First-principles data

Compound, Space group, Method, Remark, Result
Ca2GeP2, "Cmc21, no. 36", PET-OMat-S (machine-learned potential), -, cell volume (Z = 4) 455.7 Å³; volume per atom 22.79 Å³
Rh2Ir7C, R3m, r2SCAN meta-GGA, -, cell volume (hexagonal axes) 399.9 Å³; number of atoms in the cell 30
Rb2Zn2PAs, "P-6m2, no. 187", MS2, -, cell volume 162.5 Å³; number of formula units Z 1
Ca2InGaN2, "P4mm, no. 99", r2SCAN+SOC, -, cell volume 102.2 Å³; number of formula units Z 1
Nb2CN, "I4/mmm, no. 139", PET-OMAD-S (machine-learned potential), -, cell volume 345.0 Å³; number of formula units Z 8
Ti3Ge2Si, "P63/mmc, no. 194", DFT (PBE), -, cell volume (Z = 2) 208.0 Å³; volume per atom 17.33 Å³
N, "P42/mnm, no. 136", rVV10, doubtful: two programs disagree under rVV10, cell volume (4 atoms) 78.95 Å³
NiPd, "Pm-3m, no. 221", DFT (PBE), -, cell volume (Z = 1) 26.64 Å³
ordered Hf0.5Zr0.25Ti0.25O2, "I-42m, no. 121", r2SCAN meta-GGA, -, cell volume (24 atoms) 261.3 Å³
ordered Ta2.5Nb0.5S2, "Aem2, no. 39", r2SCAN+rVV10, -, cell volume (40 atoms) 726.8 Å³
Na3Au2Br, "P4/mmm, no. 123", DFT (PBEsol), -, cell volume 131.4 Å³; number of atoms in the cell 6
orthorhombic LaScO3, -, r2SCAN+D3(BJ)-ATM, -, cell volume (20 atoms) 264.6 Å³
hexagonal close-packed Tl, -, SCAN, -, cell volume (2 atoms) 59.14 Å³
Mo2Se3Te, P-3m1, SevenNet-0+D3(BJ) (machine-learned potential), -, cell volume 254.2 Å³; number of formula units Z 2; volume per atom 21.18 Å³
LBO (LiB3O5), Pna21, PBE+D3, -, cell volume 322.6 Å³; number of atoms in the cell 36; volume per atom 8.960 Å³
Rb2HfO3, "Cmcm, no. 63", r2SCAN meta-GGA, -, cell volume (Z = 4) 464.2 Å³; volume per atom 19.34 Å³
NaPrRuH6, "P4/nmm, no. 129", GAM, -, cell volume (18 atoms) 211.9 Å³; volume per atom 11.77 Å³
ordered Ba0.8Ca0.2Se, "R-3m, no. 166", DFT (PBEsol), -, "cell volume (hexagonal axes, 30 atoms) 990.3 Å³; volume per atom 33.01 Å³"
Zn3PbO4, R3m, rev-vdW-DF2, -, "cell volume (hexagonal axes, 24 atoms) 327.1 Å³"
PtCo3B2, "Fmm2, no. 42", r2SCAN meta-GGA, -, cell volume 232.3 Å³; number of atoms in the cell 24
PtAlNbO6, "P42nm, no. 102", r2SCAN meta-GGA, -, cell volume (Z = 2) 189.0 Å³
Ba2Sb2O5, "P21/c, no. 14", DFT (PBE), -, cell volume (18 atoms) 332.8 Å³
Na4TeO5, "P-1, no. 2", r2SCAN meta-GGA, -, cell volume (20 atoms) 242.6 Å³
Pt5In6, P4/mmm, DFT (PBE), -, cell volume (11 atoms) 214.2 Å³; volume per atom 19.47 Å³
Hg2ZnSTe2, Cm, DFT (PBEsol), -, cell volume (12 atoms) 346.7 Å³; volume per atom 28.89 Å³
GaAl3Sb3As, "Pmm2, no. 25", HSE06 hybrid DFT, -, cell volume 220.9 Å³; number of formula units Z 1
GeSb2Te4, "R-3m, no. 166", DFT (PBEsol), -, cell volume (hexagonal axes) 606.4 Å³; number of formula units Z 3
Bi2YS4Cl, C2/m, r2SCAN meta-GGA, -, cell volume 397.1 Å³; number of atoms in the cell 16
Sr3Bi2Se4Te2, "R-3m, no. 166", r2SCAN+D3(BJ), -, cell volume (hexagonal axes) 1045 Å³; number of atoms in the cell 33; volume per atom 31.67 Å³
Au2CdGeS3Se, "Cm, no. 8", HSEsol, -, cell volume 360.5 Å³; number of atoms in the cell 16
KAgMnCl4, "P21/m, no. 11", r2SCAN+U+rVV10, -, cell volume (14 atoms) 357.3 Å³
HgS, "I-4m2, no. 119", SCAN, -, cell volume 103.4 Å³; number of formula units Z 2